Calculated properties

Within r²SCAN, CaAl<sub>2</sub>Ge<sub>2</sub> in #164 is found to have an E<sub>f</sub> of -0.49 eV per atom.
Within PBEsol, an As dopant on a Te site (As<sub>Te</sub>) (next to 4 Ag and 2 Sb) in Ag<sub>3</sub>SbTe<sub>4</sub> in #12 (1 in 12) is found to have a substitutional energy of 0.55 eV.
Mn<sub>6</sub>FeIr in #123 was studied in r²SCAN, where its reflectivity at 450 nm equals 55 %, its reflectivity at 550 nm equals 58 %, its reflectivity at 633 nm equals 59 % and its reflectivity at 650 nm equals 59 %.
Within r²SCAN, ScZrRu in #12 is found to have a number of electrons in occupied 3d states per Sc atom of 1.7, a mean energy of the filled scandium 3d states measured from the Fermi level of -1.73 eV, a number of electrons in occupied 4d states per Zr atom of 3.0, a mean energy of the filled zirconium 4d states measured from the Fermi level of -2.02 eV, a number of electrons in occupied 4d states per Ru atom of 7.5 and a mean energy of the filled ruthenium 4d states measured from the Fermi level of -2.46 eV.
Mg4P6ON12 in I-43m was studied in r²SCAN, where its mean polar LO phonon energy equals 100 meV.
Within r2SCAN+rVV10 shifted to the HSE06 gap, Sr<sub>3</sub>GeSe<sub>4</sub> in #25 is found to have a calculated excess of the optical onset over the energy gap of 0.04 eV, a direct optical absorption coefficient α at λ = 589 nm of 8.2 per μm and an ideal PCE at 0.5 μm absorber thickness (direct transitions only) of 27.4 %.
Within r²SCAN, ScAgSi in #62 is found to have an electric field gradient V<sub>zz</sub> at Sc of 1.14 ×10²¹ V/m², a Sc quadrupolar asymmetry parameter η<sub>Q</sub> of 0.71, a Sc quadrupolar coupling magnitude of 6.06 MHz, a highest zero-field quadrupole resonance frequency of the Sc nuclei of 1.23 MHz, an electric field gradient V<sub>zz</sub> at Ag of -3.12 ×10²¹ V/m² and an Ag quadrupolar asymmetry parameter η<sub>Q</sub> of 0.26.
Within r²SCAN, NaNiSn in #62 is found to have an E<sub>f</sub> of -0.13 eV per atom.
V<sub>2</sub>Mn<sub>3</sub>CoSn<sub>2</sub> in #160 was studied in HSE06 (remark: doubtful), where its calculated E<sub>g</sub> (direct) equals 1.316 eV.
RuIrZn in I4mm was studied in r²SCAN, where its reflectivity at 450 nm equals 61 %, its reflectivity at 550 nm equals 61 %, its reflectivity at 633 nm equals 62 % and its reflectivity at 650 nm equals 62 %.
Zr<sub>5</sub>PdZn<sub>4</sub> in #123 was studied in r²SCAN, where its reflectivity at 450 nm equals 51 %, its reflectivity at 550 nm equals 57 %, its reflectivity at 633 nm equals 56 % and its reflectivity at 650 nm equals 55 %.
Within r2SCAN+U+rVV10, Tl<sub>2</sub>MoBr<sub>4</sub>Cl<sub>2</sub> in #12 is found to have an electric field gradient V<sub>zz</sub> at Cl of 9.73 ×10²¹ V/m², a Cl quadrupolar asymmetry parameter η<sub>Q</sub> of 0.57, a Cl quadrupolar coupling magnitude of 19.2 MHz and a highest zero-field quadrupole resonance frequency of the Cl nuclei of 10.1 MHz.
Hf4Ru7Ge6 in Im-3m was studied in r²SCAN, where its rigidity modulus equals 120 GPa, its Young's modulus equals 302 GPa, its Poisson's ratio ν equals 0.26, its density ρ equals 11.6 g cm⁻³, its bulk modulus (K) equals 210 GPa and its universal anisotropy index (5G_V/G<sub>R</sub> + K<sub>V</sub>/K<sub>R</sub> − 6) equals 0.01.
Within mTASK, SnSiTe<sub>3</sub> in #162 (+1.5% biaxial strain in the (0001) plane, other dimensions held) is found to have a D(E) averaged from about 0.2 eV below to about 0.2 eV above E<sub>F</sub> of 0.372 states/eV per atom.
RbIO<sub>3</sub>(11-20) (R3m) covered by Zr<sub>2</sub>InN(0001) (P6<sub>3</sub>/mmc) was studied in r2SCAN+rVV10 (remark: this method failed a lab check: work of separation), where its interface separation energy equals 0.966 J m⁻².
Within SOGGA, CoPt<sub>12</sub>Ni<sub>3</sub> in #123 (on the lattice of CoPt12Pd3) is found to have a D(E) averaged from about 0.4 eV below to about 0.4 eV above E<sub>F</sub> of 1.482 states/eV per atom, a spin polarization near the Fermi level of -32.12 % and a maximum local spin moment of 2.045 μB.
Within HSE06, CsPaB2O6 in Pmn21 is found to have a calculated lowest direct bandgap of 5.39 eV, a calculated E<sub>g</sub>^SOC of 4.85 eV and a calculated minimum direct band gap with spin-orbit coupling of 5.07 eV.
La<sub>12</sub>AgAl<sub>3</sub> in #123 was studied in r²SCAN, where its CIE 1976 lightness equals 88, its a* value equals -2, its CIELAB b* (+ yellow, − blue) equals 3 and its C* equals 4.
Within BEEF-vdW, 4H-SnSe2 in P63mc is found to have a frequency of the lowest Γ-point optical mode (negative values denote imaginary frequencies) of 13.34 cm⁻¹.
Within r²SCAN, TlSm<sub>2</sub>F<sub>7</sub> in #65 is found to have a hole effective mass along b of 5.0 m_0, a hole effective mass along c of 12 m_0 and a m<sub>h</sub>* along a of 13 m_0.
FeAs2 in Pnnm (at 600 K) was studied in r²SCAN, where its phonon frequency below which 50% of the heat is carried equals 126 cm⁻¹ and its phonon frequency below which 90% of the heat is carried equals 228 cm⁻¹.
Within PBEsol+DMFT, CuCoS2 in P63/mmc is found to have a maximum long-time d-shell magnetic moment in the paramagnetic phase of 0.024 μB and a largest instantaneous d-shell magnetic moment of 1.255 μB.
CuNiInF<sub>6</sub> in #163 was studied in r2SCAN+U, where its Ni–F nearest-neighbor distance equals 2.02 Å, its In–F nearest-neighbor distance equals 2.10 Å and its Cu–F nearest-neighbor distance equals 2.23 Å.
Ca<sub>6</sub>TeS<sub>4</sub> in #63 was studied in r2SCAN+rVV10, where its V/N equals 25.3 Å^3/atom.